beta-ZrSi (space group Cmcm), dilute Ta solute
functional: r²SCAN
heat of solution of Ta: -0.71 eV
heat of solution of Ta at saturation: 0.59 eV
change of volume by one atom of Ta: -6.1 Å³